Simulation summary

According to HSE03, TaWCu2 (Pm) has a unit cell volume of 57.70 Å³, a number of atoms in the cell of 4 and a volume per atom of 14.43 Å³.
At the HSE06 level, Zn5MgSe6 (Cm) shows a unit-cell volume (24 atoms) of 568.7 Å³ and a volume per atom of 23.70 Å³.
At the HISS level, Pd4Ge (P2/m) shows a unit-cell volume of 78.54 Å³ and a number of formula units Z of 1.
At the PBE+U level, FeMn2Ti2O8 (Cmce) shows a volume of the unit cell of 621.9 Å³ and a number of formula units Z of 4.